Task: estimate the DFT-r2SCAN result for KTb(SeO4)2 (No. 147).
Answer: Vzz(K) 0.097 ×10²¹ V/m², electric field gradient asymmetry η at the potassium nucleus 0.00, abs(CQ) for K 0.141 MHz, highest-frequency K NQR line 0.070 MHz, Vzz(Se) -7.22 ×10²¹ V/m² and electric field gradient asymmetry η at the selenium nucleus 0.00

Q: What does DFT-r2SCAN give for GaTaSe2 (No. 187)?
A: The Vzz(Ga) is 0.19 ×10²¹ V/m², the electric field gradient asymmetry η at the gallium nucleus is 0.00, the abs(CQ) for Ga is 0.803 MHz, the highest-frequency Ga NQR line is 0.402 MHz, the Vzz(Ta) is -11.0 ×10²¹ V/m² and the electric field gradient asymmetry η at the tantalum nucleus is 0.00.

Q: What does DFT-r2SCAN give for Ni2CuZn3 (No. 123)?
A: The Vzz(Ni) is 1.75 ×10²¹ V/m², the electric field gradient asymmetry η at the nickel nucleus is 0.00, the abs(CQ) for Ni is 6.86 MHz, the highest-frequency Ni NQR line is 3.43 MHz, the Vzz(Cu) is 1.63 ×10²¹ V/m² and the electric field gradient asymmetry η at the copper nucleus is 0.00.

Task: estimate the r2SCAN+U result for MnIrO4 (I41md).
Answer: Vzz(Mn) -3.26 ×10²¹ V/m², abs(CQ) for Mn 26.0 MHz and highest-frequency Mn NQR line 7.20 MHz

Q: What does DFT-r2SCAN give for Hf2FeCoPt2Al2 (No. 115)?
A: The Vzz(Co) is -0.31 ×10²¹ V/m².

Q: What does r2SCAN+rVV10 give for Ba8P3NI4 (R-3m)?
A: The Vzz(P) is 1.25 ×10²¹ V/m², the electric field gradient asymmetry η at the phosphorus nucleus is 0.80, the Vzz(N) is 0.61 ×10²¹ V/m², the electric field gradient asymmetry η at the nitrogen nucleus is 0.00, the abs(CQ) for N is 0.300 MHz and the highest-frequency N NQR line is 0.225 MHz.

Task: estimate the DFT-r2SCAN result for Mg2GeSiN4 (No. 31).
Answer: Vzz(Mg) -1.55 ×10²¹ V/m², electric field gradient asymmetry η at the magnesium nucleus 0.29, abs(CQ) for Mg 7.45 MHz, highest-frequency Mg NQR line 2.20 MHz, Vzz(Ge) -3.62 ×10²¹ V/m² and electric field gradient asymmetry η at the germanium nucleus 0.66

Q: What does r2SCAN+rVV10 give for Cs2(OH)Br (P21/m)?
A: The Vzz(O) is 14.4 ×10²¹ V/m², the electric field gradient asymmetry η at the oxygen nucleus is 0.05, the abs(CQ) for O is 8.94 MHz, the highest-frequency O NQR line is 2.68 MHz, the Vzz(H) is 4.58 ×10²¹ V/m² and the electric field gradient asymmetry η at the hydrogen nucleus is 0.00.

Task: estimate the DFT-r2SCAN result for La2Mg16In (No. 160).
Answer: Vzz(In) -6.80 ×10²¹ V/m², electric field gradient asymmetry η at the indium nucleus 0.00, abs(CQ) for In 127 MHz and highest-frequency In NQR line 21.2 MHz

Task: estimate the DFT-r2SCAN result for CrAsSe (No. 198).
Answer: Vzz(Cr) -0.26 ×10²¹ V/m², electric field gradient asymmetry η at the chromium nucleus 0.00, abs(CQ) for Cr 0.960 MHz, highest-frequency Cr NQR line 0.480 MHz, Vzz(As) 34.8 ×10²¹ V/m² and electric field gradient asymmetry η at the arsenic nucleus 0.00

Task: estimate the DFT-r2SCAN result for InGa7O12 (P-1).
Answer: Vzz(In) 5.01 ×10²¹ V/m², electric field gradient asymmetry η at the indium nucleus 0.89, abs(CQ) for In 93.6 MHz and highest-frequency In NQR line 14.6 MHz

Q: What does r2SCAN+rVV10 give for Sr3Au4Sb2 (No. 12)?
A: The Vzz(Sb) is -21.4 ×10²¹ V/m², the electric field gradient asymmetry η at the antimony nucleus is 0.35, the abs(CQ) for Sb is 281 MHz and the highest-frequency Sb NQR line is 82.3 MHz.